Compound & Symmetry & Theory & Result \\
\hline
C11H9Cl2N3O & P-1, no. 2 & r2SCAN+rVV10 & effective mass of holes at an angle of 10° to [110] 6.0 mₑ; effective mass of holes at an angle of 24° to [1−10] 12 mₑ; hole effective mass at 2° from the c* axis 19 mₑ \\
C5H8N4O6 & P-1, no. 2 & r2SCAN+rVV10 & effective mass of holes at an angle of 18° to [101] 3.3 mₑ; effective mass of holes at an angle of 18° to [1−1−1] 7.6 mₑ; effective mass of holes at 17° to the ac-plane normal 16 mₑ \\